Calculated properties

C4H6Mn2O6 (P21/c) by r²SCAN+U+rVV10 → energy separation to the next valence band of the same spin 0.05 eV